Simulation summary

Li3Pu2Cl8 [#2] / DFT-r2SCAN / unit cell volume (Z = 1) 313.4 Å³ / volume per atom 24.11 Å³
HfMoI2Br5 [#7] / r2SCAN+U+rVV10 / unit cell volume (Z = 2) 657.5 Å³
Ca2HfO4 [I4/mmm] / DFT-PBEsol / unit cell volume 196.1 Å³ / number of atoms in the cell 14 / volume per atom 14.01 Å³
Rb [#139] / DFT-PBEsol / unit cell volume 172.0 Å³ / number of atoms in the cell 2